Simulation summary

Q: What does r²SCAN give for YNi2Ge2 in #139?
A: The plasma energy is 4.9 eV, the root mean square Fermi speed is 0.51 ×10⁶ m/s, the states of both spins at Fermi level is 0.56 per eV per atom, the electron phonon coupling lambda is 0.44, the transport electron phonon coupling is 0.47 and the phonon energy below which half of the transport coupling lies is 12 meV.

Task: estimate the r²SCAN result for HfTiB4 in #191.
Answer: plasma energy (a) 4.3 eV and plasma energy (c) 3.8 eV